{"formula": "GaLa4Sn3", "sg": "Pmm2", "xc": "DFT-r2SCAN", "lanthanum 5d density of states at the Fermi energy per eV per lanthanum atom": 0.70, "lanthanum 4f density of states at the Fermi energy per eV per lanthanum atom": 0.055, "gallium 4s density of states at the Fermi energy per eV per gallium atom": 0.010, "gallium 4p density of states at the Fermi energy per eV per gallium atom": 0.19, "tin 5s density of states at the Fermi energy per eV per tin atom": 0.009, "tin 5p density of states at the Fermi energy per eV per tin atom": 0.20}
{"formula": "Sr2YAlTe5", "sg": "Cmc21", "case": "Mg on Al's site", "xc": "r²SCAN+rVV10 with HSE06 band edges", "PL band width W(300 K) for electron capture by the 0 state [eV]": 0.43}
{"formula": "BaCrSe3", "sg": "Pm-3m", "case": "on the lattice of BaMoSe3", "xc": "PBEsol+DMFT", "largest long-lived d-shell local moment in the paramagnetic state [μB]": 3.182, "max. d-shell μ_inst [μB]": 3.423}
{"formula": "N2O3Ti3", "sg": "Cm", "case": "substitutional Mn on the Ti site, site 2a at 0.73 0 0.89", "xc": "r²SCAN with HSE06 band edges", "remark": "further charges may be stable", "(+3/+1) transition level below the conduction band [eV]": 2.30, "(+1/0) donor level above the valence band [eV]": 1.15, "donor ionization energy (+1/0) [eV]": 1.83, "acceptor ionization energy (0/-1) [eV]": 2.23, "(0/-1) acceptor level below the conduction band [eV]": 0.75}
{"formula": "Ba5MgAg2", "sg": "I4/mcm", "xc": "DFT-r2SCAN", "bulk modulus B0 [GPa]": 16}
{"formula": "GdSc3(BO3)4", "sg": "R32", "xc": "DFT-r2SCAN", "shortest B–O distance [Å]": 1.37, "shortest Sc–O distance [Å]": 2.08, "shortest Gd–O distance [Å]": 2.40}
{"formula": "LiCr2PaO8", "sg": "I-4m2", "xc": "r²SCAN shifted to the HSE06 gap", "RI (long-wavelength limit)": 2.24, "high-frequency relative permittivity": 5.02, "real part of the complex refractive index at 589 nm": 2.42, "birefringence Δn at long wavelengths": 0.041, "birefringence at a wavelength of 589 nm": 0.007, "direct optical absorption onset E_onset at 1 μm⁻¹ [eV]": 2.50}
{"formula": "Ge2O7Sr3", "sg": "P2_1/c", "xc": "r²SCAN+rVV10", "magnetization M [μ_B/atom]": 0.0}
{"formula": "C10H16N4Se3", "sg": "P2_1", "xc": "r²SCAN+rVV10", "electron effective mass mn* (density of states) [m_0]": 3.4, "conduction-band effective DOS at 300 K [cm⁻³]": 1.6e+20, "energy distance from the lowest conduction band to the next [eV]": 0.00, "hole effective mass mp* [m_0]": 6.8, "effective hole mass for density of states calculations [m_0]": 6.1, "effective DOS Nv (T = 300 K) [cm⁻³]": 3.8e+20}
{"formula": "CaCuMg2", "sg": "P4/nmm", "xc": "DFT-r2SCAN", "interband ε2 at 0.5 eV": 100, "interband ε2 at 0.75 eV": 47, "interband ε2 at 1 eV": 31, "interband ε2 at 1.25 eV": 25, "interband ε2 at 1.5 eV": 15, "interband ε2 at 2 eV": 9.0}
{"formula": "AgBr6NpRb", "sg": "P-31c", "xc": "r²SCAN+rVV10", "magnitude of ms(Np) with SOC [μB]": 2.83, "total spin moment M_spin with spin–orbit coupling (SOC) [μB per formula unit]": 2.88}
{"formula": "BeCd2SeTe2 (010)", "sg": "Imm2", "case": "8.5 Å film", "xc": "PET-OMat-S (machine-learned potential)", "γ_surf [J/m2]": 0.2}